{"formula": "beta-BaCu2S2", "xc": "an optimally tuned hybrid (PBE-based, with a spin-orbit correction)", "calculated difference between the minimum direct gap and the fundamental gap with the optimally tuned hybrid functional [eV]": 0.00}